1. Cu6 In1 Sb1 (P-6m2): PET-OMat-S (machine-learned potential) volume of the unit cell 116.9 Å³, number of formula units Z 1, volume per atom 14.61 Å³
2. CoNiPd (Imm2): DFT-PBEsol unit-cell volume 71.64 Å³, number of formula units Z 2, volume per atom 11.94 Å³
3. cubic indium nitride: optB88-vdW volume of the conventional unit cell 128.1 Å³, number of atoms in the cell 8
4. K2TaNbO6 (Fm-3m): DFT-PBE unit cell volume 522.0 Å³, number of formula units Z 4
5. Ge1 Ti1 Tm1 (P4/nmm): DFT (r2SCAN) unit cell volume 121.5 Å³, number of atoms in the cell 6, volume per atom 20.25 Å³
6. Ba3 Ge1 N1 (C2/m): r²SCAN+rVV10 conventional cell volume (20 atoms) 658.4 Å³
7. Bi1 Ti2 Zr1 (Cmcm): DFT (r2SCAN) unit cell volume 334.4 Å³, number of atoms in the cell 16
8. Re2 S5 Se3 Sn1 Ta1 (P3m1): PBE+D3(BJ) cell volume (Z = 1) 237.1 Å³
9. Ag1 Cd1 Sc1 Se3 (Cm): DFT-PBEsol unit cell volume 325.7 Å³, number of formula units Z 2, volume per atom 27.14 Å³
10. As4S3 (tetraarsenic trisulfide) (R3): r²SCAN+rVV10 cell volume (hexagonal axes) 603.3 Å³, number of atoms in the cell 21, volume per atom 28.73 Å³
11. AgScTe2 (I-42d): vdW-DF3-opt1 cell volume (Z = 4) 531.0 Å³
12. cubic nitrogen dioxide (Im-3): SCAN+rVV10 unit cell volume 424.1 Å³, number of atoms in the cell 36
13. Ca8 Co1 Nb1 O39 Rb1 Ta10 Tl3 (P1): DFT (r2SCAN) conventional cell volume (Z = 1) 894.0 Å³, volume per atom 14.19 Å³
14. SiC (silicon carbide) (P63mc): GFN1-xTB (tight binding) volume of the conventional unit cell (32 atoms) 361.3 Å³, volume per atom 11.29 Å³
15. Ge3 S1 Se3 Sn1 (Pmm2): PET-OMat-S (machine-learned potential) cell volume V (8 atoms) 193.8 Å³, volume per atom 24.23 Å³
16. Hg1 In1 Na1 Sr1 (P4/nmm): DFT-PBE volume of the conventional unit cell (8 atoms) 241.7 Å³, volume per atom 30.22 Å³
17. Cl1 Cr1 Se1 (Pnma): DFT-PBE unit cell volume 262.7 Å³, number of atoms in the cell 12
18. MoN (molybdenum mononitride) (P63/mmc): DFT-PBE conventional cell volume (8 atoms) 80.71 Å³, volume per atom 10.09 Å³
19. As1 Mg2 N3 (Cmc21): DFT (r2SCAN) unit-cell volume 287.3 Å³, number of formula units Z 4
20. Sn2Se3 (tin sesquiselenide) (R-3c): TM conventional cell volume (hexagonal axes, Z = 6) 812.1 Å³
21. Au1 Bi3 (Pm-3m): DFT (LDA) volume of the conventional unit cell 104.7 Å³, number of formula units Z 1
22. Mg1 O9 Zr4 (C2/m): DFT (r2SCAN) cell volume V 660.8 Å³, number of formula units Z 4
23. Ge1 Si1 (Pmma): PET-OMAD-S (machine-learned potential) unit cell volume (4 atoms) 84.96 Å³
24. Au1 Sb1 Sn1 (P-43m): DFT (r2SCAN) conventional cell volume 311.5 Å³, number of atoms in the cell 12